DFT results

Task: estimate the r2SCAN result for In3Sn [C2/m].
Answer: unit cell volume (Z = 2) 212.9 Å³ and volume per atom 26.61 Å³